DFT-PBEsol gives Pt2Mo3Fe3 (R32, #155) a volume of the unit cell (hexagonal axes, Z = 3) of 324.6 Å³. r²SCAN+rVV10 gives PbSn3Si2 (I-4m2, #119) a conventional cell volume of 364.3 Å³, a number of atoms in the cell of 12 and a volume per atom of 30.36 Å³. DFT-r2SCAN gives ZnCa4Se5 (R-3m, #166) a cell volume V (hexagonal axes) of 736.7 Å³ and a number of atoms in the cell of 30. DFT-r2SCAN gives barium tetragermanate (BaGe4O9) (P321, #150) a cell volume (42 atoms) of 559.0 Å³ and a volume per atom of 13.31 Å³. DFT-PBEsol gives WMoO5 (Cmcm, #63) a unit-cell volume (28 atoms) of 493.0 Å³. DFT (LDA) predicts that Al2PtTi (P4/mmm, #123) has a unit cell volume of 58.94 Å³ and a number of atoms in the cell of 4. DFT-r2SCAN gives CdSiP2 (I-42d) a volume of the unit cell of 339.7 Å³ and a number of formula units Z of 4. r²SCAN+rVV10 predicts that HgLi2SiTe4 (I-42m, #121) has a unit cell volume of 479.0 Å³, a number of formula units Z of 2 and a volume per atom of 29.94 Å³. DFT-r2SCAN gives Ru3Sr2O10 (P-1, #2) a volume of the conventional unit cell of 199.0 Å³ and a number of formula units Z of 1. r²SCAN+rVV10 predicts that AgNaAs2Te4 (R-3m, #166) has a unit cell volume (hexagonal axes) of 641.5 Å³, a number of atoms in the cell of 24 and a volume per atom of 26.73 Å³. HSE12+SOC gives Ag3AuCa (I4mm, #107) a unit-cell volume of 219.9 Å³, a number of atoms in the cell of 10 and a volume per atom of 21.99 Å³. DFT-r2SCAN gives SnPb6Se7 (I4/mmm, #139) a unit cell volume of 817.0 Å³ and a number of atoms in the cell of 28. PBE+D3(BJ) predicts that Ga2SeS (P3m1, #156) has a volume of the conventional unit cell of 369.9 Å³ and a number of formula units Z of 4. DFT-PBE predicts that AgCu2Zr (Fm-3m, #225) has a unit cell volume (Z = 4) of 254.1 Å³ and a volume per atom of 15.88 Å³. DFT-r2SCAN predicts that Al2NP (P3m1, #156) has a unit cell volume of 59.94 Å³ and a number of atoms in the cell of 4. vdW-DF-C09 gives BiIn2WO8 (Cmmm, #65) a cell volume V (24 atoms) of 319.4 Å³ and a volume per atom of 13.31 Å³.